Compound	Space group	Theory	Result
GeSbZr	#129	PBE	total spin moment 0.00 μB per formula unit
O9Si2V2	#164	PBE	total spin moment per formula unit 0.00 μB
Ge2Te3	#166	r2SCAN+rVV10	total magnetic moment per formula unit 0.00 μB
Ba3Cu2O5	#8	r²SCAN	magnetic moment 0.00 μB/formula unit